First-principles data

RbYS2 (space group R-3m), electrons by r2SCAN with spin–orbit coupling => absolute Seebeck coefficient S(T = 600 K) at doping level N = 1e+18 cm⁻³ -627 μV K⁻¹, absolute Seebeck coefficient S(T = 600 K) at doping level N = 1e+19 cm⁻³ -429 μV K⁻¹, absolute Seebeck coefficient S(T = 600 K) at doping level N = 1e+20 cm⁻³ -237 μV K⁻¹, absolute Seebeck coefficient S(T = 600 K) at doping level N = 1e+21 cm⁻³ -83 μV K⁻¹
ZrCuAg2 (space group Pmm2) by r²SCAN => density of states at the Fermi level 0.46 per eV per atom
MgRh2P (space group Cmcm) by r²SCAN => density of states at the Fermi level 0.38 per eV per atom
trigonal CdSb2O6 (space group P-31m), at T = 600 K by r²SCAN => median heat-carrier MFP 16 nm, median group velocity of heat-carrying phonons 2.7 km s⁻¹, median lifetime of the phonons responsible for heat conduction 6.2 ps
orthorhombic Ti5Ni4Pd2Al (space group Imm2) by LDA => electronic density of states near the Fermi level (within about 0.4 eV) 1.102 states/eV per atom, largest atomic spin magnetic moment 0.000 μB
trigonal CaMg2Bi2(0001) on top of rhombohedral CuAlO2(01-12) by r2SCAN+rVV10 with HSE06 band edges => valence band offset of the film with respect to the substrate 2.76 eV
Mg2PN3 (space group Cmc21), electrons by r2SCAN with spin–orbit coupling => peak τ-scaled power factor σS²/τ at 300 K under the constraint abs(S) ≥ 100 μV K⁻¹ 2.6 ×10¹⁰ W/(m K² s), peak τ-scaled power factor σS²/τ at 600 K under the constraint abs(S) ≥ 100 μV K⁻¹ 35 ×10¹⁰ W/(m K² s)
3R-CuFeO2 by r2SCANh => E_f -1.33 eV per atom [observed: formation enthalpy -512.9 kJ/mol (298 K)]
Ag4Te3S8 (space group R-3m) by r²SCAN => cell volume per atom 23.3 Å³/atom
orthorhombic Mo2C8O2NCl4 (space group Amm2), wavelength: 633, thickness: 10 by GGA-PBEsol => red–green coordinate a* 17, b* component in CIE L*a*b* color space 12, C* (CIE L*C*h) 21, total solar absorptance of a smooth, flat surface 62 %, luminous transmittance in daylight (10 nm film) 94 %, hyperbolic bandwidth 1.96 eV
tetragonal Ca12Rh5 (space group I4/m) by r²SCAN => reflectance at 450 nm 52 %, reflectance at 550 nm 51 %, reflectance at 633 nm 53 %, reflectance at 650 nm 55 %
tetragonal Sr2Pd3PtGe4 (space group P-4m2) by r²SCAN (remark: metallic, and in good metals electrons carry most of the heat) => Pugh's ductility index (B/G) 2.98, longitudinal elastic wave velocity (v_l) 4.09 km s⁻¹, transverse acoustic velocity 1.97 km s⁻¹, average sound velocity 2.22 km s⁻¹, Debye temperature (Θ_D) 244 K, minimum phonon thermal conductivity 0.61 W/m·K
tetragonal Ca4BiAsO (space group I4mm), at T = 600 K by r²SCAN => cubic anharmonicity of the forces at classical thermal amplitudes as a percentage of the harmonic term 23, percentage contribution of four-phonon processes to the scattering of heat-carrying phonons 12, coherences' conductivity κ_C as a percentage of total lattice thermal conductivity 14
monoclinic Sc2CoSi3 (space group Cm) by r²SCAN => ρλ product along the least favorable axis 22.8 ×10⁻¹⁶ Ω m²
chalcopyrite CuInTe2 by HSE06 with spin–orbit coupling => S (undoped, τ ∝ 1/DOS, 600 K) -674 μV K⁻¹, S (undoped, τ ∝ 1/DOS, 900 K) -448 μV K⁻¹
triclinic Zn7Ga3 (space group P-1) by r²SCAN => cell volume per atom 15.8 Å³/atom